Computed values

Within PBE, Sr2NiIrO6 (Fm-3m) is found to have a net moment of 5.0 μB per formula unit.

AlNbCl8 (Cmcm) was studied in r²SCAN+rVV10, where its total spin moment equals 0.00 μB per formula unit.

CoC2N2S2 (C2/m) was studied in SCAN+rVV10 (remark: other calculations of this phase find no net moment), where its magnetic moment per formula unit equals 3.00 μB.

Y8ThC2N4F6 (C2/m) was studied in r2SCAN, where its total magnetic moment per formula unit equals 0.00 μB.

KNaCdTe2 (P-4m2) was studied in HSEsol, where its magnetic moment per formula unit equals 0.00 μB.

orthorhombic Al1 Co4 Mn3 (#65) was studied in PBEsol (remark: another spin order may be lower), where its magnetic moment equals 12.02 μB/formula unit.

Within r²SCAN+rVV10, GdZnGa3 (Pm-3m) (remark: the magnetic order is undecided) is found to have a magnetic moment per formula unit of 2.33 μB.

Within r2SCAN, tetragonal Ru2 Sc3 Zn1 (#123) is found to have a magnetic moment of 0.00 μB/formula unit.

Within r²SCAN+rVV10, cubic Be1 Se4 Zn3 (#215) is found to have a total spin moment of 0.00 μB per formula unit.

sulvanite Cu3NbTe4 (#215) was studied in r²SCAN+D4, where its magnetic moment equals 0.00 μB per formula unit.

Within HSE06, Sc5CoGa4 (P4/mmm) is found to have a magnetic moment per formula unit of 0.77 μB.

Within LDA, cubic Al1 Co4 Si3 (#229) is found to have a magnetic moment per formula unit of 1.91 μB.

pyroxene NaMnGe2O6 was studied in r²SCAN+U+rVV10, where its total magnetic moment per formula unit equals 4.0 μB.

cubic Re1 Te2 (#205) was studied in LAK, where its net moment per formula unit equals 1.02 μB.

Within r²SCAN+rVV10, tetragonal As2 Ba1 Cu4 Fe2 (#123) (remark: the magnetic order is undecided) is found to have a magnetic moment of 0.00 μB/formula unit.

Within r²SCAN+D4, tetragonal Hg1 I2 (#136) is found to have a net moment of 0.00 μB/formula unit.

Within r2SCAN, tetragonal Fe3 Mn2 Ni3 (#115) is found to have a total spin moment per formula unit of 18.73 μB.

orthorhombic Be7 O8 Zn1 (#36) was studied in r2SCAN, where its magnetic moment equals 0.00 μB/formula unit.

marcasite-type OsSb2 was studied in PBE, where its magnetic moment equals 0.00 μB per formula unit.

Within HSE06, tetragonal Ge1 S4 Zn2 (#121) is found to have a magnetic moment of 0.00 μB per formula unit.

Within r²SCAN+rVV10, rhombohedral Sc2 Si1 Te1 (#166) is found to have a total spin moment of 0.00 μB/formula unit.

SrLaAlSnO6 (R3) was studied in HSE06, where its magnetic moment equals 0.00 μB per formula unit.

Within vdW-DF3-opt2, hexagonal Sc3In is found to have a total magnetic moment of 1.33 μB per formula unit.

orthorhombic Ba1 Bi1 Na1 (#62) was studied in r²SCAN+rVV10, where its magnetic moment equals 0.00 μB per formula unit.